Simulation summary

r2SCAN+U predicts that the (001) facet of MgCoP4O12 [C2/c, No. 15] (terminated by 2 O over O, from the bulk band edges) has a surface electron affinity χ of 4.9 eV.
r²SCAN gives the (110) surface of Al2GeSe [I-42d] (ending in Al2GeSe over Al2GeSe, from the bulk band edges) a surface electron affinity χ of 3.8 eV.
r²SCAN gives the (110) facet of C-type Lu2Si2O7 (terminated by 2 O over Lu, from the bulk band edges) a surface electron affinity χ of 2.1 eV.
r²SCAN gives the (110) facet of low-BaSi2O5 (terminated by O over O and SiO, from the bulk band edges) a surface electron affinity χ of 2.1 eV.
GGA-PBEsol predicts that the (010) facet of Pb5S2Se3 [Immm, No. 71] (12.1 Å thick film) has a surface electron affinity χ of 3.5 eV.
TASK predicts that the (100) facet of Ag2SnSTe2 [Cmc2_1, No. 36] (19.9 Å thick film) has a surface electron affinity χ of 4.2 eV.
HSE gives the (21-1) facet of GdY15O24 [C2, No. 5] (terminated by 3 O over 3 O, 3 O, 3 O and GdY5, from the bulk band edges) a surface electron affinity χ of 1.2 eV.
When BaSe (cubic, Fm-3m) is measured, the surface electron affinity is 0.95 eV (298 K). r2SCAN+rVV10 predicts that the (110) facet of rock-salt BaSe (terminated by half a layer of BaSe over BaSe, from the bulk band edges) has a surface electron affinity χ of 2.3 eV.
HSE predicts that the (10-11) facet of Sr6YRh(BO3)6 [R-3, No. 148] (terminated by half a layer of YO2 over B, from the bulk band edges) has a surface electron affinity χ of 1.6 eV.
HSE gives the (110) surface of SrMnO3 [C2221] (ending in Sr over O, from the bulk band edges) a surface electron affinity χ of 2.2 eV.
HSE gives the (101) surface of FePdTeO6 [P42nm] (ending in O over Pd, from the bulk band edges) a surface electron affinity χ of 4.8 eV.
r2SCAN+rVV10 predicts that the (102) surface of CuAuAl2Te4 [I-4] (ending in Te over CuAuAl2Te3, from the bulk band edges) has a surface electron affinity χ of 3.7 eV.